{"compound": "Rb2NiF6", "space_group": "Fm-3m", "method": "r2SCAN+rVV10", "maximum Brillouin figure of merit n⁷p²/(ρv) [10⁻⁹ m² s/kg]": 103, "pressure derivative of the average refractive index (dn/dP) [10⁻³ per GPa]": 17.85, "highest photoelastic stress coefficient [per TPa]": 3.9, "max. AOFM for longitudinal acoustic waves [10⁻¹⁵ s³/kg]": 7.84}